Calculated properties

Within r2SCAN+rVV10, amorphous Nb14.5Hf9.1Ta4.2Ti2.4O69.8 (remark: a learned potential made the glass) is found to have a mass density (ρ) of 5.94 g/cc.